First-principles data

Task: estimate the r²SCAN result for Co4 Y5 (C2/m, no. 12).
Answer: elastic constant C$_{44}$ 32.3 GPa, elastic constant C$_{55}$ 34.9 GPa, elastic constant C$_{66}$ 33.8 GPa, elastic constant C$_{15}$ -0.2 GPa, elastic constant C$_{25}$ 8.5 GPa and elastic constant C$_{35}$ -14.8 GPa

Q: What does r²SCAN give for In2 Mg7 Pd2 (Immm, no. 71)?
A: The elastic constant C$_{11}$ is 100 GPa, the elastic constant C$_{12}$ is 39.3 GPa, the elastic constant C$_{13}$ is 45.0 GPa, the elastic constant C$_{22}$ is 99.0 GPa, the elastic constant C$_{23}$ is 54.1 GPa and the elastic constant C$_{33}$ is 66.9 GPa.